DFT results

Formula	Symmetry	Theory	Result
MnB	Cmcm	GGA-PBEsol	volume of the conventional unit cell (Z = 4) 64.41 Å³
stannite-type Cu2HgSnSe4	-	r2SCAN+rVV10	volume of the conventional unit cell 388.5 Å³; number of atoms in the cell 16; volume per atom 24.28 Å³